How well do first-principles methods describe corundum-type V2O3 (R-3c)?

Debye temperature. Calculations give 711 K with LDA, 674 K with PBE, 736 K with vdW-DF3-opt2, 661 K with r2SCAN+rVV10, 747 K with PBEsol, 685 K with HSE06, 699 K with LAK, 707 K with r2SCAN0, 685 K with PBE0, 666 K with revPBE, 688 K with HSE06+D3, 693 K with SCAN, 677 K with PBE+D3 and 657 K with r2SCAN. Measurements give 580 K, 625.2 K (α-Al2O3 type (trigonal), single crystal, 298 K, from elastic constants, from Hill average moduli, ultrasonic pulse) and 621.3 K (α-Al2O3 type (trigonal), single crystal, 273 K, from elastic constants, from Hill average moduli, ultrasonic pulse).

Poisson's ratio. Calculations give 0.299 with revPBE+D3, 0.301 with r2SCAN, 0.309 with r2SCAN+rVV10, 0.297 with PBE, 0.292 with LAK, 0.313 with PBE0, 0.311 with LDA, 0.294 with PBEsol, 0.293 with revPBE, 0.302 with rev-vdW-DF2, 0.302 with optB86b-vdW, 0.303 with rVV10, 0.312 with HSE06 and 0.301 with PBE+D3. In the lab it is 0.294 (α-Al2O3 type (trigonal), single crystal, 298 K, Hill average, ultrasonic pulse).

Shear modulus. Calculations give 95 GPa with PBE, 93.6 GPa with revPBE, 93.6 GPa with B3LYP, 87 GPa with PBE+U, 121 GPa with PBEsol, 91 GPa with r2SCAN, 92.2 GPa with r2SCAN+D4, 104 GPa with r2SCAN0, 97.6 GPa with HSE06, 97.6 GPa with rev-vdW-DF2, 111 GPa with LDA, 93.8 GPa with rVV10, 92.2 GPa with RPBE and 97.5 GPa with PBE0. Experiment gives 80.18 GPa (α-Al2O3 type (trigonal), single crystal, 273 K, Hill average, ultrasonic pulse).

Formation energy. Calculations give -2.837 eV/atom with r2SCANh, -2.454 eV/atom with rev-vdW-DF2, -2.702 eV/atom with r2SCAN+D4, -2.374 eV/atom with PBEsol, -2.296 eV/atom with BEEF-vdW, -2.292 eV/atom with PBE, -2.416 eV/atom with vdW-DF-cx, -2.63 eV/atom with LDA, -2.733 eV/atom with LAK, -2.145 eV/atom with revPBE+D3, -2.653 eV/atom with r2SCAN, -2.77 eV/atom with HSE06, -2.121 eV/atom with revPBE and -2.598 eV/atom with vdW-DF2. In the lab it is -290 kcal/mol, or -2.52 eV/atom (formation enthalpy, 298 K).

C12. Calculations give 156 GPa with HSE06, 134 GPa with rVV10, 124 GPa with vdW-DF2, 130 GPa with PBE, 163 GPa with PBEsol, 139 GPa with SCAN, 164 GPa with LDA, 124 GPa with revPBE, 135 GPa with optB88-vdW, 157 GPa with PBE0, 133 GPa with rev-vdW-DF2, 162 GPa with HSEsol, 116 GPa with r2SCAN and 123 GPa with BLYP. Measurements give 71.5 GPa (high-temperature metallic phase, 298 K).

Bulk modulus. Calculations give 255 GPa with PBEsol, 249 GPa with vdW-DF-cx, 228 GPa with PBE0, 217 GPa with SCAN, 195 GPa with revPBE, 258 GPa with LDA, 196 GPa with PBE+U, 214 GPa with rev-vdW-DF2, 206 GPa with PBE, 194 GPa with BLYP, 199 GPa with r2SCAN, 226.8 GPa with HSE06, 189 GPa with PET-OMat, Reuss's bound at 300 K, on a structure that the potential relaxed and DFT didn't and 212 GPa with revPBE+D3. In the lab it is 168.3 GPa (α-Al2O3 type (trigonal), single crystal, 273 K, adiabatic, Hill average, ultrasonic pulse).